When tetragonal ScCoNiSi<sub>3</sub> (I4/mmm, #139) is calculated with PBE, the conventional cell volume (24 atoms) is 342.5 Å³ and the volume per atom is 14.27 Å³.
When tetragonal Co<sub>3</sub>PdNi<sub>3</sub> (I4mm, #107) is calculated with PBEsol, the volume of the conventional unit cell (Z = 2) is 155.0 Å³ and the volume per atom is 11.07 Å³.
When monoclinic HfZrTi<sub>6</sub>Pd<sub>8</sub>In<sub>4</sub>Sb<sub>4</sub> (C2, #5) is calculated with HSE06, the volume of the unit cell is 953.3 Å³ and the number of formula units Z is 2.
When zinc blende cadmium sulfide is calculated with HSE06, the cell volume is 203.9 Å³, the number of formula units Z is 4 and the volume per atom is 25.49 Å³.
We ran r2SCAN on monoclinic VZn<sub>2</sub>Ga (C2/m, #12) and found that its volume of the conventional unit cell (8 atoms) is 109.5 Å³ and its volume per atom is 13.69 Å³.
We ran r2SCAN+rVV10 on trigonal Mn<sub>2</sub>BiSb (P-3m1, #164) and found that its unit-cell volume is 179.0 Å³ and its number of atoms in the cell is 8.
We ran r2SCAN+rVV10 on tetragonal Rb<sub>4</sub>SiTe<sub>4</sub> (P4<sub>2</sub>/nmc, #137) and found that its volume of the unit cell is 763.7 Å³ and its number of atoms in the cell is 18.
When triclinic SbAsN<sub>2</sub>O<sub>2</sub> (P1, #1) is calculated with optB86b-vdW, the unit cell volume is 102.7 Å³, the number of formula units Z is 1 and the volume per atom is 17.11 Å³.
When chalcopyrite cadmium germanium arsenide is calculated with r2SCAN, the volume of the unit cell (16 atoms) is 404.1 Å³.
We ran r2SCAN+rVV10 on triclinic SnNbS<sub>3</sub> (P-1, #2) and found that its volume of the conventional unit cell (40 atoms) is 893.2 Å³.
When CdI2-type platinum diselenide is calculated with r2SCAN+rVV10 (remark: doubtful: it relaxed to a cell whose proportions differ from the given one's by over 8%), the unit cell volume is 63.81 Å³, the number of atoms in the cell is 3 and the volume per atom is 21.27 Å³.
We ran r2SCAN+rVV10 on hexagonal lutetium oxyselenide (P6<sub>3</sub>/mmc, #194) and found that its unit cell volume (10 atoms) is 160.4 Å³.
When orthorhombic PbZrS<sub>3</sub> (Pnma, #62) is calculated with HSE06+D3, the unit cell volume is 449.8 Å³ and the number of atoms in the cell is 20.
When indium arsenide is calculated with r2SCAN+D4, the unit cell volume is 225.7 Å³, the number of atoms in the cell is 8 and the volume per atom is 28.21 Å³.
We ran PET-OMAD-S (machine-learned potential) on AuGa2PSe2 (I-4m2) and found that its unit cell volume (Z = 2) is 273.2 Å³ and its volume per atom is 22.76 Å³.
We ran SevenNet-0 (machine-learned potential) on rhombohedral IrCu<sub>3</sub> (R-3m, #166) and found that its unit cell volume (hexagonal axes, 12 atoms) is 155.5 Å³.
When Fe5Co3PtNi (P4mm) is calculated with MACE-MPA-0 (machine-learned potential) (remark: doubtful: it relaxed to a cell whose proportions differ from the given one's by over 8%), the unit cell volume (Z = 1) is 122.0 Å³.
When cubic In<sub>24</sub>Al<sub>7</sub>BiP<sub>32</sub> (P-43m, #215) is calculated with r2SCANh, the volume of the conventional unit cell (Z = 1) is 1571 Å³ and the volume per atom is 24.55 Å³.
When cubic Rh<sub>2</sub>Si (Fm-3m, #225) is calculated with PBE, the unit cell volume is 176.9 Å³ and the number of atoms in the cell is 12.
When orthorhombic HfTiSn<sub>2</sub>O<sub>8</sub> (Imm2, #44) is calculated with PBEsol, the unit cell volume is 283.8 Å³, the number of atoms in the cell is 24 and the volume per atom is 11.83 Å³.
We ran PET-MAD-S 1.6 (machine-learned potential) on NiAs-type VP (P63/mmc) and found that its cell volume (Z = 2) is 53.15 Å³.
We ran r2SCAN+rVV10 on rhombohedral Li<sub>2</sub>Rh<sub>3</sub>In<sub>2</sub> (R-3m, #166) and found that its cell volume (hexagonal axes) is 316.7 Å³, its number of atoms in the cell is 21 and its volume per atom is 15.08 Å³.
We ran PBE on trigonal Ru<sub>2</sub>Ir (P-3m1, #164) and found that its cell volume V (Z = 1) is 42.04 Å³.
We ran LDA on rhombohedral KCu<sub>4</sub>P<sub>3</sub> (R-3m, #166) and found that its cell volume V (hexagonal axes, 24 atoms) is 393.4 Å³ and its volume per atom is 16.39 Å³.